{"compound": "SrLa2Pd4Ge4", "space_group": "Immm", "method": "r2SCAN", "B_0 [GPa]": 92}
{"compound": "Ca3Ga2Si4", "space_group": "No. 12", "method": "r2SCAN", "density of states at the Fermi level [per eV per atom]": 0.33}
{"compound": "L21 ZrRu2Sn", "method": "WC", "density of states N(E) averaged over approximately E_F ± 0.2 eV [states/eV per atom]": 0.121}
{"compound": "CoNb4Te4", "space_group": "No. 55", "method": "HSE06", "calculated VBM–CBM gap [eV]": 0.0}